* InBi (P4/nmm, No. 129): DFT (r2SCAN) a-axis resistivity at 300 K 41 μΩ cm, resistivity parallel to c at 300 K 75 μΩ cm [experiment: resistivity 100 μΩ cm]
* NiAs-type CuSn: PBEsol + SOC a-axis resistivity at 300 K 5.1 μΩ cm, resistivity parallel to c at 300 K 6.9 μΩ cm
* SnNbS2 (P63/mmc, No. 194): DFT (r2SCAN) a-axis resistivity at 300 K 26 μΩ cm, resistivity parallel to c at 300 K 78 μΩ cm
* PtGe2 (Pnnm, No. 58): DFT (r2SCAN) a-axis resistivity at 300 K 33 μΩ cm, resistivity ρ_b at T = 300 K 19 μΩ cm, resistivity parallel to c at 300 K 41 μΩ cm [experiment: resistivity 28.2 μΩ cm]
* Ir2HfAl (I4/mmm, No. 139): PBEsol + SOC a-axis resistivity at 300 K 110 μΩ cm, resistivity parallel to c at 300 K 4.4 μΩ cm
* BaPdPtSb2 (I4/mmm): PBEsol + SOC a-axis resistivity at 300 K 42 μΩ cm, resistivity parallel to c at 300 K 110 μΩ cm
* Hf3N (P6322): PBEsol + SOC a-axis resistivity at 300 K 87 μΩ cm, resistivity parallel to c at 300 K 36 μΩ cm
* ScNiGa2 (Cmcm): DFT (r2SCAN) a-axis resistivity at 300 K 14 μΩ cm, resistivity ρ_b at T = 300 K 23 μΩ cm, resistivity parallel to c at 300 K 25 μΩ cm
* TaW3 (P4/mmm, No. 123): DFT (r2SCAN) a-axis resistivity at 300 K 4.2 μΩ cm, resistivity parallel to c at 300 K 4.2 μΩ cm
* Ir2Si (Pnma, No. 62): PBEsol + SOC a-axis resistivity at 300 K 58 μΩ cm, resistivity ρ_b at T = 300 K 56 μΩ cm, resistivity parallel to c at 300 K 99 μΩ cm